Calculated properties

| Compound | Symmetry | Theory | Calculated smallest direct gap [eV] |
|---|---|---|---|
| RbCdIn₂Cl₅ | I4/mcm, #140 | r2SCAN+rVV10 | 1.93 |
| Pt₂ThS₄ | I4₁/a, #88 | HSE06 hybrid DFT | 2.03 |